First-principles data

Compound & Space group & System & Method & CO adsorption energy (ΔE$_{ads}$) at a cationic metal or metalloid center [eV] \\
\hline
strontium manganese oxide (Sr$_2$Mn$_2$O$_5$) & Pbam, orthorhombic & (130) surface plane & r²SCAN+U & -0.28 \\